Computed values

SnPtS2Se2 (P-3m1, No. 164) was studied in PBE+D3(BJ), where its unit-cell volume (6 atoms) equals 127.6 Å³.
K2BiO3F (I4mm, No. 107) was studied in SevenNet-0 (machine-learned potential), where its unit cell volume (14 atoms) equals 250.2 Å³ and its volume per atom equals 17.87 Å³.
ordered In0.5Ga0.5Cu (P4/mmm, No. 123) was studied in GGA-PBEsol, where its cell volume V (4 atoms) equals 60.22 Å³.
Within GGA-PBE, Cs2CrO4 (cesium chromate) (C2/m, No. 12) is found to have a conventional cell volume (Z = 4) of 640.6 Å³ and a volume per atom of 22.88 Å³.
RuIrO3 (R3c, No. 161) was studied in GGA-PBE, where its volume of the conventional unit cell (hexagonal axes) equals 329.2 Å³ and its number of formula units Z equals 6.
Y2SiSe (R-3m, No. 166) was studied in optB88-vdW, where its volume of the conventional unit cell (hexagonal axes, 12 atoms) equals 296.2 Å³.
Within AM05, OsTe2 (osmium ditelluride) (Pa-3, No. 205) is found to have a unit cell volume (Z = 4) of 259.8 Å³.
CaO3 (Aea2) was studied in HSE, where its volume of the unit cell (Z = 4) equals 195.7 Å³.
ZrAsSe (Immm, No. 71) was studied in r2SCAN+rVV10, where its conventional cell volume equals 244.9 Å³, its number of formula units Z equals 4 and its volume per atom equals 20.41 Å³.
Within GGA-PBEsol, CdHgSSe (P3m1) is found to have a unit-cell volume of 320.8 Å³ and a number of formula units Z of 3.
Within Stillinger-Weber (force field), Cd2ZnS2Se (Imm2) is found to have a unit-cell volume of 289.4 Å³ and a number of atoms in the cell of 12.
SrBe2PAs (I4mm, No. 107) was studied in GGA-PBEsol, where its volume of the conventional unit cell equals 172.0 Å³ and its number of atoms in the cell equals 10.
LiAgS (F-43m, No. 216) was studied in GGA-PBEsol, where its volume of the unit cell (12 atoms) equals 205.0 Å³.
CdCr2TiO6 (R3, No. 146) was studied in r2SCAN+U, where its volume of the conventional unit cell (hexagonal axes, Z = 3) equals 318.0 Å³.
MnIrAl2 (P4/mmm, No. 123) was studied in SevenNet-0 (machine-learned potential), where its cell volume V equals 53.87 Å³, its number of atoms in the cell equals 4 and its volume per atom equals 13.47 Å³.
Sr3Au2Ge4 (C2/m) was studied in r²SCAN, where its conventional cell volume equals 456.7 Å³ and its number of atoms in the cell equals 18.